First-principles data

With r2SCAN meta-GGA, we obtain for Cu2SnSe2S (space group Cc) a unit-cell volume of 530.4 Å³ and a number of formula units Z of 4.